Calculated properties

## 3R-CaGe$_{2}$
PET-OMAD-S (machine-learned potential) results
softest optical mode frequency at q = 0 (negative if unstable): 145.4 cm⁻¹
average linear CTE at room temperature: 12.94 ×10⁻⁶ K⁻¹
linear thermal expansion coefficient perpendicular to the c axis at room temperature: 10.20 ×10⁻⁶ K⁻¹
linear thermal expansivity along c at room temperature: 18.42 ×10⁻⁶ K⁻¹
Gruneisen gamma at room temperature: 1.207
constant-pressure heat capacity (Cp) at room temperature: 71.97 J/(mol K)

## Al1 Au2 Hf1 (Fm$\bar{3}$m)
GGA-PBEsol results
softest optical mode frequency at q = 0 (negative if unstable): 83.43 cm⁻¹
average linear CTE at room temperature: 11.40 ×10⁻⁶ K⁻¹
constant-pressure heat capacity (Cp) at room temperature: 99.72 J/(mol K)
entropy at 298.15 K: 189.04 J/(mol K)